DFT results

With r2SCAN, we obtain for Ni5GeB (P4/mmm) an unscreened plasma energy of the conduction electrons of 3.69 eV, a lowest unscreened intraband plasma energy over electric-field directions of 3.53 eV, a ħω of the lowest plasmon of 17.79 eV, a plasmonic quality factor −ε1/ε2 at 633 nm of 0.18, a solar-weighted absorptance of an optically thick sample of 37 % and a luminous transmittance T_lum for a 10 nm thin film of 19 %.
With r2SCAN, we obtain for V6P2N (C2/m) an unscreened plasma energy of the conduction electrons of 3.38 eV, a lowest unscreened intraband plasma energy over electric-field directions of 3.02 eV, a ħω of the lowest plasmon of 21.16 eV, a plasmonic quality factor −ε1/ε2 at 633 nm of 0.04, a solar-weighted absorptance of an optically thick sample of 39 % and a luminous transmittance T_lum for a 10 nm thin film of 19 %.
Calculations on Pt8LaCa3 (P3m1) with r2SCAN yield an unscreened plasma energy of the conduction electrons of 2.88 eV, a lowest unscreened intraband plasma energy over electric-field directions of 2.11 eV, a plasmonic quality factor −ε1/ε2 at 633 nm of 0.15, a solar-weighted absorptance of an optically thick sample of 42 %, a luminous transmittance T_lum for a 10 nm thin film of 26 % and a width of the energy range where the principal components of Re ε differ in sign of 0.00 eV.
With r2SCAN, we obtain for Sc3Ni8Ga4 (Fm-3m) an unscreened plasma energy of the conduction electrons of 3.21 eV, a ħω of the lowest plasmon of 14.55 eV, a plasmonic quality factor −ε1/ε2 at 633 nm of 0.42, a solar-weighted absorptance of an optically thick sample of 36 %, a luminous transmittance T_lum for a 10 nm thin film of 29 % and an average imaginary part of the interband relative permittivity (800–2500 nm) of 44.